First-principles data

ordered CsMg0.5Cd0.5As (#115) / mBEEF / volume of the conventional unit cell: 194.1 Å³ / number of atoms in the cell: 6
WBe4C3 (#194) / r2SCAN+rVV10 / volume of the conventional unit cell (Z = 2): 120.5 Å³
inverse perovskite La3InN / HISS / volume of the conventional unit cell: 135.6 Å³ / number of formula units Z: 1 / volume per atom: 27.13 Å³
AgZn2GaO4 (#10) / DFT (PBEsol) / volume of the conventional unit cell (8 atoms): 90.11 Å³
La4As3Te (Cmmm) / DFT (r2SCAN) / volume of the conventional unit cell: 493.0 Å³ / number of formula units Z: 2
TaRe (#65) / MACE-MPA-0 (machine-learned potential) / volume of the conventional unit cell (4 atoms): 65.30 Å³
NaLi2BrCl2 (#36) / DFT (r2SCAN) / volume of the conventional unit cell (Z = 4): 578.2 Å³ / volume per atom: 24.09 Å³
SnSi11 (#156) / DFT (PBEsol) / volume of the conventional unit cell: 252.8 Å³ / number of atoms in the cell: 12
Ni5GaP (#123) / DFT-LDA / volume of the conventional unit cell: 76.16 Å³ / number of atoms in the cell: 7 / volume per atom: 10.88 Å³
TiTaRu2 (P4/mmm) / MACE-MPA-0 (machine-learned potential) / volume of the conventional unit cell: 60.61 Å³ / number of atoms in the cell: 4 / volume per atom: 15.15 Å³
LuVBi2 (I4mm) / r2SCAN+rVV10 / volume of the conventional unit cell (160 atoms): 4168 Å³
Pb3Cd2S5 (#139) / DFT (PBEsol) / volume of the conventional unit cell (Z = 2): 469.3 Å³
MgCdSe2 (P4/mmm) / DFT (r2SCAN) / volume of the conventional unit cell: 87.66 Å³ / number of formula units Z: 1 / volume per atom: 21.91 Å³
distorted infinite-layer CaFeO2 / r2SCAN+U / volume of the conventional unit cell (8 atoms): 102.5 Å³ / volume per atom: 12.81 Å³
AuAs (#63) / r2SCAN+D4 / volume of the conventional unit cell (8 atoms): 170.3 Å³
TiNbC (R3m) / PET-OMAD-S (machine-learned potential) / volume of the conventional unit cell (hexagonal axes): 120.2 Å³ / number of atoms in the cell: 9